LiNbO3-type zinc metatitanate (space group R3c, no. 161), selenium atom occupying a titanium lattice site (Se_Ti), on 1 of 8 sublattice sites by r²SCAN => unit-cell parameter a 5.098 Å, lattice parameter c 13.98 Å, doped-site bond distance d_avg, averaged over the 3 nearest neighbours 1.765 Å, change in average atomic volume 1.866 %
strontium nitride hydride (Sr₂NH) (space group R-3m, no. 166) by r²SCAN => CBM effective mass 0.72 m_e
Ba2NiGe (space group R3m) by r2SCAN+rVV10 => E_exf 33.8 meV/Å², per-atom exfoliation energy 135 meV/atom, monolayer DOS at EF 0.41 per eV per atom, monolayer work function 2.74 eV, net magnetic moment of the monolayer 0.16 μB per formula unit
NaMg₂AlS₄ (space group I-42m, no. 121), neutral magnesium antisite on the aluminum site (Mg_Al), 64-atom cell, chemical potentials of the pure elements by PBEsol+D3 (remark: doubtful: it includes the strain energy of another functional's geometry) => formation energy E_f 1.97 eV
CoGe₂F₆ (space group C2/c, no. 15) by r2SCAN+U => local magnetic moment on Co 2.65 μ_B
Ca₂Cu₁₅Zn₂ (space group R-3m, no. 166) by r²SCAN => unscreened Drude plasma energy 5.61 eV, lowest of the three principal unscreened plasma energies 5.33 eV, energy of the lowest-lying plasmon 10.66 eV, −Re(ε)/Im(ε) at a wavelength of 633 nm 1.3, total solar absorptance of an opaque surface 22 %, T_lum (film thickness 10 nm) 36 %
LaBr2F (space group P63/mmc) by r2SCAN+rVV10 => mean Bader charge on lanthanum atoms 2.16 e, mean Bader charge on bromine atoms -0.67 e, mean Bader charge on fluorine atoms -0.82 e
GeSiCSn (space group Pmm2, no. 25), (100) face, 12.6 Å thick film by r2SCAN+SOC => work function Φ 4.78 eV
L12 HfRh₃ by r²SCAN (remark: without LO-TO splitting) => top zone-centre optical mode 207 cm-1
V2CAs2 (space group R-3m), sheet, 1 layer by mBEEF => DOS near EF (about ±0.2 eV) 0.628 states/eV per atom
LaRu₂SiP (space group I4mm, no. 107) by r²SCAN => interband part of Im ε(ω) at a photon energy of 3 eV 12, interband part of Im ε(ω) at a photon energy of 5 eV 9.8
PuIr₃B₂ (space group P6/mmm, no. 191) by r²SCAN => ΔEf -0.67 eV/atom